{"formula": "10^18.5 cm⁻³ Cd-doped GaSe from growth at 900 °C and anion share 1", "xc": "HSE06 defect energies in mass action", "log10 of the holes per cm³": 16.51}
{"formula": "AlTeBr", "sg": "Pca2_1, #29", "case": "orbitals: Al Br Te", "xc": "r²SCAN+rVV10", "share of Te p at the top of a free layer's filled states [%]": 62, "share of Al s at the bottom of a free layer's empty states [%]": 31, "share of Al p at the bottom of a free layer's empty states [%]": 26, "share of Br s at the bottom of a free layer's empty states [%]": 1, "share of Br p at the bottom of a free layer's empty states [%]": 6, "share of Te s at the bottom of a free layer's empty states [%]": 5}
{"formula": "Na3VO2F4", "sg": "P1", "case": "no spin", "xc": "r²SCAN+rVV10", "density [g/cm³]": 3.13, "cohesive energy [eV/atom]": 4.54}
{"formula": "Sr5Al9", "sg": "R-3m, #166", "case": "+2% (0001) biaxial strain", "xc": "vdW-DF2", "density of states within about 0.4 eV of the Fermi level [states/eV per atom]": 0.447}
{"formula": "arsenic selenide (As2Se3)", "case": "neutral antisite As on the Se sublattice (As_Se) (site 1 of 2) in a sheet, 30-site supercell", "xc": "RPBE", "net spin moment of the cell [μB]": 1, "largest spin moment on one atom [μB]": 0.221}
{"formula": "V2Ru", "sg": "I4/mmm, #139", "xc": "DFT (r2SCAN)", "energy of formation [eV per atom]": -0.38}
{"formula": "CsLiBrCl", "sg": "Cmcm, #63", "xc": "r²SCAN+rVV10", "density [g/cm³]": 3.43, "energy above competing phases [meV/atom]": 14, "cohesive energy [eV/atom]": 3.38}
{"formula": "NbTaMo2", "sg": "Cmmm, #65", "xc": "PET-OMAD-S (machine-learned potential)", "shear modulus (Hill average) [GPa]": 60.05, "Young's modulus (Hill average) [GPa]": 164.5, "Poisson's ratio (Hill average)": 0.369, "longitudinal speed of sound in a polycrystal [km/s]": 4.950, "transverse speed of sound in a polycrystal [km/s]": 2.252, "elastic Debye temperature [K]": 297.9}
{"formula": "LiGeBO4", "sg": "I-4, #82", "xc": "hybrid DFT (HSE06)", "net moment [μB per atom]": 0.00}
{"formula": "NiMnS2", "sg": "R-3m", "xc": "DFT (r2SCAN)", "density [g/cm³]": 4.77, "cohesive energy [eV/atom]": 4.21}
{"formula": "FeAl3O6", "sg": "R3, #146", "xc": "r²SCAN+U", "density [g/cm³]": 4.34, "energy above competing phases [meV/atom]": 28}
{"formula": "GdClF2", "sg": "Cmcm, #63", "xc": "DFT (r2SCAN)", "remark": "the magnetic order is undecided", "net moment [μB per atom]": 1.75}
{"formula": "hafnium tetrafluoride (HfF4)", "sg": "I4/mmm, #139", "xc": "hybrid DFT (HSE06)", "calculated least direct gap [eV]": 7.53}
{"formula": "MgAg2La", "case": "(110)-oriented film, film thickness ~10 Å, plane indexed on the ordered lattice, Ca replacing the outermost La atoms", "xc": "DFT-PBEsol", "density of states within about 0.2 eV of the Fermi level [states/eV per atom]": 0.586}
{"formula": "Mn2Ni3Si", "sg": "P6_3/mmc, #194", "xc": "DFT (r2SCAN)", "largest atomic moment [μB]": 3.88, "magnetisation [T]": 0.00, "size of the spin polarisation at Fermi level [%]": 0.0, "lead of parallel spins over the best other order [meV per magnetic atom]": -24}
{"formula": "ScNi2In", "sg": "Fm-3m, #225", "xc": "DFT (r2SCAN)", "shear modulus [GPa]": 59, "Young's modulus [GPa]": 155}
{"formula": "KLaTe2", "sg": "R-3m, #166", "xc": "GW (G0W0@PBEsol)", "calculated band gap [eV]": 2.47}
{"formula": "ThHg", "sg": "Pm-3m, #221", "xc": "r²SCAN+rVV10", "net moment [μB per atom]": 0.00}
{"formula": "TaNb2CN2", "sg": "Imm2", "case": "-1.5% biaxial strain in the (001) plane", "xc": "DFT (r2SCAN)", "volume [Å³ per atom]": 10.8}
{"formula": "CaHf2SeS3", "sg": "Pm", "xc": "DFT (r2SCAN)", "mean ε2 of the transitions between bands from 800 to 2500 nm": 2.1, "mean absorption of a small sphere in water from 700 to 1350 nm [μm² per μm³]": 22.5, "mean absorption of a small sphere in water from 400 to 700 nm [μm² per μm³]": 9.8}
{"formula": "NiAl2", "sg": "P-3m1, #164", "case": "Cd substituting for Al (Cd_Al), 25% Cd substitution", "xc": "WC", "density of states within about 0.4 eV of the Fermi level [states/eV per atom]": 0.482}
{"formula": "FeRh2Zn", "sg": "Fm-3m, #225", "xc": "DFT (r2SCAN)", "largest atomic moment [μB]": 3.38, "magnetisation [T]": 0.97, "size of the spin polarisation at Fermi level [%]": 18, "lead of parallel spins over the best other order [meV per magnetic atom]": 203.3}
{"formula": "Hf2BrCl5", "sg": "Amm2, #38", "case": "without spin polarization", "xc": "r²SCAN+rVV10", "energy of formation [eV per atom]": -1.93}
{"formula": "TiAl3C", "sg": "P4/mmm, #123", "xc": "DFT (r2SCAN)", "share of sunlight that a flat surface absorbs [%]": 25, "plasmonic quality −ε1/ε2 at 532 nm": 0.90, "reflectance at 532 nm [%]": 77, "transmittance of daylight through a film 10 nm thick [%]": 10, "contrast of the reflectance between polarisations at 532 nm [points]": 3, "ratio of the second-greatest to the greatest of the three principal plasma energies": 1}